PW91 predicts that rock-salt ScAs (space group Fm-3m) has a unit cell volume (Z = 4) of 165.6 Å³.

HSEsol gives Mg13Cd7Zn14SnSe35 (space group P1) a unit cell volume of 1751 Å³ and a number of formula units Z of 1.

r²SCAN+rVV10 predicts that Sc6NiZn5 (space group Cmmm) has a unit cell volume (24 atoms) of 426.3 Å³.

DFT (PBEsol) predicts that NaCl-type yttrium monosulfide has a unit cell volume of 162.1 Å³ and a number of formula units Z of 4.

DFT (PBE) predicts that Ta2Co3P (space group P6_3/mmc) has a unit cell volume of 150.4 Å³, a number of formula units Z of 2 and a volume per atom of 12.53 Å³.

r2SCAN meta-GGA gives Mo2NiP (space group P2_1/m) a unit cell volume (Z = 2) of 106.0 Å³.

r²SCAN+rVV10 predicts that CuSn2 (space group Fm-3m) has a unit cell volume of 261.4 Å³ and a number of formula units Z of 4.

r2SCAN meta-GGA gives Sn3ZnS4 (space group Pm-3m) a unit cell volume of 179.3 Å³ and a number of atoms in the cell of 8.

r²SCAN+D4 gives AgBiTeI2 (space group P3m1) a unit cell volume (5 atoms) of 186.6 Å³.

r2SCAN meta-GGA gives IrCu (space group P4/nmm) a unit cell volume of 51.80 Å³, a number of formula units Z of 2 and a volume per atom of 12.95 Å³.

r²SCAN+D3(BJ) predicts that Hf4O4TeS3 (space group I4mm) has a unit cell volume of 395.3 Å³ and a number of formula units Z of 2.

HSE06 hybrid DFT gives AgCdInS3 (space group Cm) a unit cell volume of 301.1 Å³ and a number of atoms in the cell of 12.

DFT (PBEsol) predicts that Ta3Li2 (space group I4/mmm) has a unit cell volume of 171.6 Å³ and a number of formula units Z of 2.

DFT (PBEsol) gives Ba2SrWO6 (space group C2/m) a unit cell volume (Z = 2) of 310.6 Å³.

HSE06 hybrid DFT gives gadolinium dicarbide (space group C2/c) a unit cell volume (Z = 4) of 175.5 Å³.

DFT (PBE) predicts that gallium orthophosphate (space group Cmcm) has a unit cell volume of 259.2 Å³ and a number of formula units Z of 4.

DFT (PBEsol) gives ZrNbFe2 (space group Amm2) a unit cell volume (Z = 2) of 117.7 Å³ and a volume per atom of 14.71 Å³.

DFT-LDA predicts that GeBi3SbSe7 (space group P3m1) has a unit cell volume of 310.0 Å³ and a number of atoms in the cell of 12.

MACE-MPA-0 (machine-learned potential) gives MoNb2N3 (space group P-3m1) (remark: doubtful: it relaxed to a cell whose proportions differ from the given one's by over 8%) a unit cell volume (6 atoms) of 65.48 Å³.

DFT-LDA predicts that Hf2ZrSiO8 (space group P-42m) has a unit cell volume (Z = 1) of 121.5 Å³.

r2SCAN meta-GGA predicts that Zr6B3N2 (space group C2/m) has a unit cell volume (Z = 2) of 326.4 Å³.

r2SCAN meta-GGA gives Pb4STe3 (space group R3m) a unit cell volume (hexagonal axes, 24 atoms) of 1026 Å³ and a volume per atom of 42.73 Å³.

TM gives MgHfTiAg (space group P4mm) a unit cell volume of 75.72 Å³ and a number of atoms in the cell of 4.

r2SCAN meta-GGA gives TiTa2NbB4 (space group Pmm2) a unit cell volume (8 atoms) of 88.72 Å³ and a volume per atom of 11.09 Å³.